First-principles data

| compound | symmetry | case | functional | remark | result |
|---|---|---|---|---|---|
| rhombohedral Ba3Rh(BO3)3 | No. 148 | - | r²SCAN | - | quadrupole coupling size (B) 2.67 MHz; highest NQR line (B) 1.34 MHz |
| tetragonal Ta2NiPd6 | No. 136 | - | r²SCAN | - | electrons per atom (filled shells, Ta 5d) 3.7; band centre from the Fermi level (filled shells, Ta 5d) -3.15 eV; electrons per atom (filled shells, Ni 3d) 8.9; band centre from the Fermi level (filled shells, Ni 3d) -1.71 eV; electrons per atom (filled shells, Pd 4d) 9.2; band centre from the Fermi level (filled shells, Pd 4d) -3.49 eV |
| tetragonal RbLiCl2 | No. 129 | +2.4% [001] uniaxial strain | r²SCAN | - | energy relative to the unstrained cell 1.752 meV/atom; uniaxial stress, positive in tension 0.862 GPa |
| CuZn(110)/B-terminated MoB2(0001) (rhombohedral MoB2 structure) | - | - | r²SCAN+rVV10 | - | work of separation 2.91 J/m²; work of adhesion (at most twice the metal's surface energy) 2.91 J/m²; contact angle 37 degrees; spacing 1.98 Å |
| Y4SeS3 | P63/mmc | neutral Y vacancy, Y-rich | r²SCAN | - | formation energy 1.13 eV |
| monoclinic LaY3O6 | No. 5 | (001) surface, terminated by YO2 over YO and, on the other side, terminated by Y over O | r²SCAN | - | mean surface energy 1.16 J/m²; filled surface states above valence top 0.26 eV; empty surface states below conduction bottom 0.68 eV; mean tensile surface stress averaged over directions 0.6 N/m |
| cubic Mg6SnO8 | No. 225 | oxygen-site nitrogen (NO), on the 24e position, fractional coordinates 0.24, 0, 0 | r²SCAN with HSE06 band edges | The perfect crystal gains by a distortion that a defect or a carrier set off in another calculation, so it is probably unstable at 0 K, and these numbers are for the undistorted form | transition level above valence band (+1/0) 1.23 eV; transition level below conduction band (+1/0) 4.34 eV; transition level above valence band (0/-1) 2.47 eV; transition level below conduction band (0/-1) 3.10 eV |
| rhombohedral BaAmCl6 | No. 148 | - | HSE | - | calculated band gap 1.84 eV |
| Cu3Au(100) [Pm-3m] deposited on Nb3Pt(100) [Pm-3n] | - | - | r²SCAN+rVV10 | - | work of separation 4.22 J/m²; shortest distance across 2.52 Å; contact potential 0.212 eV |
| InAl3As4 | P-43m | - | r²SCAN | signs depend on the cell's orientation | electrons' part of the Pockels coefficient (r41) -1.98 pm/V |
| hexagonal AuGe | No. 194 | - | r²SCAN | - | width of hyperbolic range 0.00 eV; mean interband ε2 from 800 to 2500 nm 37 |
| TiNiGa | P-62m | +1% biaxial strain in the (10-10) plane | r²SCAN | - | lowest optical phonon at the zone centre (negative if imaginary) 129.9 cm⁻¹ |
| Y3UO7 | Cmcm | - | r²SCAN+U | - | hole mass (along c) 5.5 m_e |
| monoclinic zirconia | No. 14 | zirconium-site hafnium next to oxygen-site nitrogen (HfZr–NO) | HSE | - | transition level above valence band (+4/+2) 1.47 eV; transition level below conduction band (+4/+2) 3.74 eV; transition level above valence band (+2/-1) 1.82 eV; transition level below conduction band (+2/-1) 3.38 eV |
| HZO (HfZrO4) | No. 7 | hafnium-site titanium next to the hydrogen interstitial (Ti_Hf–H_i), alloy in an ordered configuration | HSE | - | binding energy (positive if they attract) (Fermi level at mid-gap) 0.15 eV; binding energy (positive if they attract) (Fermi level at the conduction band's bottom) -0.02 eV; binding energy (positive if they attract) (between neutral defects) 2.06 eV |
| monoclinic Mg2Ni3O8 | No. 12 | - | B3PW91 | - | calculated widest gap near the Fermi level 2.856 eV; calculated gap between filled and empty levels 2.856 eV |
| triclinic NiInF6 | No. 2 | - | r²SCAN+U shifted to the HSE06 gap | - | onset of direct absorption at 1 per μm 3.09 eV; calculated onset above band gap 0.22 eV; direct absorption at 589 nm 0.00 per μm; efficiency of an ideal solar cell 0.5 μm thick by direct absorption 2.3 % |
| monoclinic Zr4NiSi4 | No. 12 | - | PET-OMat-S (machine-learned potential) | - | volume 16.8 Å³ per atom |
| Ni6InSb | P4/mmm | - | PET-OMat-S (machine-learned potential) | - | lowest optical phonon at the zone centre (negative if imaginary) 109.5 cm⁻¹ |
| rocksalt scandium bismuthide | - | - | phonons alone in PBEsol, at 300 K | - | mean free path of electrons at 300 K 23.7 nm |
| trigonal SrMgCoF6 | No. 163 | - | r²SCAN+U | - | isochoric specific heat at 298 K 0.674 J/(g K) |
| orthorhombic Sc2CoNiAl4 | No. 38 | - | r²SCAN | - | elastic constant (C11) 176 GPa; elastic constant (C12) 100 GPa; elastic constant (C13) 71.3 GPa; elastic constant (C22) 192 GPa; elastic constant (C23) 71.3 GPa; elastic constant (C33) 175 GPa |
| orthorhombic Cs2KTiF6 | No. 71 | - | r²SCAN+U shifted to the HSE06 gap | - | refractive index at long wavelengths 1.51; electronic permittivity 2.28; refractive index at 589 nm 1.52; birefringence at long wavelengths 0.005; birefringence at 589 nm 0.005; Abbe number 78 |
| hexagonal CsRbGd2S4 | No. 187 | - | r²SCAN+rVV10 shifted to the HSE06 gap | - | onset of direct absorption at 1 per μm 3.62 eV; calculated onset above band gap 0.44 eV; onset of direct absorption at 10 per μm 3.78 eV; direct absorption at 589 nm 0.00 per μm; efficiency of an ideal solar cell 0.5 μm thick by direct absorption 1.3 % |